Q: What does r2SCAN meta-GGA give for MgCd4S5 (I-4)?
A: The unit cell volume (20 atoms) is 495.8 Å³ and the volume per atom is 24.79 Å³.

Q: What does r2SCAN meta-GGA give for LaGeBi (Cmcm)?
A: The unit cell volume (Z = 4) is 345.4 Å³.